Compound  Space group  Functional  Maximum spin moment within an atomic sphere [Bohr magnetons]
K₂CeNpN₄  #10  r2SCAN  1.09